Simulation summary

r2SCAN with independent particles and G0W0's gap, at long wavelengths predicts that Ga4SnSb2Se in I-42m, No. 121 has a static birefringence Δn (IPA) of 0.102 and an independent-particle refractive index in the long-wavelength limit of 3.82.